When TaOsAl [P4/nmm, No. 129] is calculated with r2SCAN, at 300 K with vibrations, the mean atomic volume at room temperature (r²SCAN, lattice vibrations included) is 15.33 A^3/atom.